{"formula": "monoclinic ordered Hf₀.₅Ti₀.₅SiO₄", "sg": "Pm", "case": "Zr atom occupying a Hf lattice site, 1 in every 4 substituted", "xc": "HSE06", "theoretical largest spacing between adjacent energy levels near the Fermi level [eV]": 3.525, "theoretical electronic gap between occupied and empty levels [eV]": 3.525}
{"formula": "Ga2Te5", "case": "sheet", "xc": "HISS", "theoretical largest spacing between adjacent energy levels near the Fermi level [eV]": 1.601, "theoretical electronic gap between occupied and empty levels [eV]": 1.601}
{"formula": "monoclinic BaZrGeO₅", "sg": "C2/c", "case": "neutral Ba vacancy, supercell of 32 atoms", "xc": "HSE06", "theoretical largest spacing between adjacent energy levels near the Fermi level [eV]": 3.296, "theoretical electronic gap between occupied and empty levels [eV]": 2.146, "net spin magnetic moment per cell [μ_B]": 2, "largest single-site spin moment (m_max) [μ_B]": 0.490}
{"formula": "orthorhombic Cd₃Hg₃SeTe₅", "sg": "Pmm2", "xc": "HSE06", "theoretical largest spacing between adjacent energy levels near the Fermi level [eV]": 0.649, "theoretical electronic gap between occupied and empty levels [eV]": 0.649}
{"formula": "KAcSeTe", "sg": "R3m", "case": "Cl substituting for Se, 1 in 7", "xc": "DD-r2SCANH", "theoretical largest spacing between adjacent energy levels near the Fermi level [eV]": 2.610, "net spin magnetic moment per cell [μ_B]": 1, "largest single-site spin moment (m_max) [μ_B]": 0.067}
{"formula": "Sr3SeF3", "sg": "R-3", "case": "Cl substituting for F, 1 in 12", "xc": "r2SCAN", "theoretical largest spacing between adjacent energy levels near the Fermi level [eV]": 2.256, "theoretical electronic gap between occupied and empty levels [eV]": 1.056}
{"formula": "orthorhombic ordered GaP₀.₅As₀.₂₅Sb₀.₂₅", "sg": "P222₁", "case": "C atom occupying a P lattice site (site 1 of 2), 1 in every 8 substituted", "xc": "HSE06", "theoretical largest spacing between adjacent energy levels near the Fermi level [eV]": 0.917, "theoretical electronic gap between occupied and empty levels [eV]": 0.000}
{"formula": "rhombohedral Y₃ScO₆", "sg": "R3̄", "case": "S atom occupying an O lattice site (site 1 of 2), 4.17% S doping", "xc": "HSE06", "theoretical largest spacing between adjacent energy levels near the Fermi level [eV]": 5.455, "theoretical electronic gap between occupied and empty levels [eV]": 5.455}
{"formula": "monoclinic Ba₂CN₂BrI", "sg": "Cm", "case": "neutral Br vacancy, supercell of 28 atoms", "xc": "evGW0@r2SCAN", "theoretical largest spacing between adjacent energy levels near the Fermi level [eV]": 3.127, "theoretical electronic gap between occupied and empty levels [eV]": 1.731}
{"formula": "MgSnGe2O6", "sg": "R3", "case": "Bi substituting for Ge (site 2 of 2), 1 in 8", "xc": "DD-RSH-CAM", "remark": "doubtful: the moment doesn't fit the electron count, so bands are partly filled on this k-mesh", "theoretical largest spacing between adjacent energy levels near the Fermi level [eV]": 3.262, "theoretical electronic gap between occupied and empty levels [eV]": 0.000, "net spin magnetic moment per cell [μ_B]": 0.750, "largest single-site spin moment (m_max) [μ_B]": 0.100}
{"formula": "trigonal MgTlO₆I", "sg": "P312", "case": "neutral He interstitial, supercell of 27 atoms", "xc": "B3LYP", "theoretical largest spacing between adjacent energy levels near the Fermi level [eV]": 2.373, "theoretical electronic gap between occupied and empty levels [eV]": 2.373}
{"formula": "cubic BaSi₂", "xc": "HSE06", "theoretical largest spacing between adjacent energy levels near the Fermi level [eV]": 0.390, "theoretical electronic gap between occupied and empty levels [eV]": 0.390, "measured": "BaSi2 (Pnma): band gap 1.3 eV"}
{"formula": "orthorhombic ordered In₀.₂₅Al₀.₇₅P₀.₅As₀.₅", "sg": "Amm2", "case": "neutral As vacancy (next to 2 Al and 2 In), supercell of 32 atoms", "xc": "HSE06", "remark": "doubtful: the moment doesn't fit the electron count, so bands are partly filled on this k-mesh", "theoretical largest spacing between adjacent energy levels near the Fermi level [eV]": 1.194, "theoretical electronic gap between occupied and empty levels [eV]": 0.000, "net spin magnetic moment per cell [μ_B]": 0.750, "largest single-site spin moment (m_max) [μ_B]": 0.063}
{"formula": "orthorhombic Pb₃SnS₂Se₂", "sg": "Pmm2", "case": "neutral Pb vacancy (site 2 of 3), supercell of 32 atoms", "xc": "optB88-vdW", "theoretical largest spacing between adjacent energy levels near the Fermi level [eV]": 0.296, "theoretical electronic gap between occupied and empty levels [eV]": 0.000}
{"formula": "delta′-SrSiO₃", "case": "Ga atom occupying a Si lattice site (site 1 of 2), 1 in every 8 substituted", "xc": "DSH", "remark": "doubtful", "theoretical largest spacing between adjacent energy levels near the Fermi level [eV]": 5.125}
{"formula": "trigonal NaHgBiF₆", "sg": "P3", "case": "neutral F self-interstitial, supercell of 27 atoms", "xc": "M05", "theoretical largest spacing between adjacent energy levels near the Fermi level [eV]": 3.192, "theoretical electronic gap between occupied and empty levels [eV]": 3.192, "net spin magnetic moment per cell [μ_B]": 1, "largest single-site spin moment (m_max) [μ_B]": 0.724}